Computed values

CuFe2Cl8 (C2/m) by r2SCAN+U+rVV10 -> hole eff. mass (b direction) 3.5 m₀
Zr₃PdPt₂In₃ (P-62m) by r²SCAN -> Pd quadrupolar coupling magnitude 97.0 MHz, highest zero-field quadrupole resonance frequency of the Pd nuclei 29.1 MHz, In-site Vzz 4.72 ×10²¹ V/m², (Vxx − Vyy)/Vzz at the In site 0.61, In quadrupolar coupling magnitude 88.1 MHz, highest zero-field quadrupole resonance frequency of the In nuclei 14.2 MHz